chalcopyrite-type ZGP by DFT (r2SCAN) -> electronic permittivity by r2SCAN 10.55 [lab value: electronic permittivity 10.07 (chalcopyrite)]